tetragonal AlZn$_4$La$_2$Ge$_3$ [P$\bar{4}$m2] / r²SCAN / EFG tensor eigenvalue V$_{zz}$ for La: 4.94 ×10²¹ V/m² / asymmetry parameter of the electric field gradient at La: 0.70 / La quadrupolar coupling constant C$_Q$ (absolute value): 24.6 MHz / highest nuclear quadrupole resonance frequency of lanthanum: 4.99 MHz / EFG tensor eigenvalue V$_{zz}$ for Al: -3.11 ×10²¹ V/m² / asymmetry parameter of the electric field gradient at Al: 0.00
orthorhombic InFe$_2$Th$_2$(111) surface [Cmmm] / r²SCAN / specific surface energy: 1.28 J m⁻²
1L-GaSe contacted by TaC(100) / r²SCAN+rVV10 with HSE06 band edges (remark: this method failed a lab check: a barrier's change between two contacts, against spectra) / φ$_{Bn}$: 0.392 eV / φ$_{Bp}$: 2.596 eV
tetragonal GaYH$_4$F$_2$ [I4/mmm] / HSE / calculated E$_g$^dir: 4.229 eV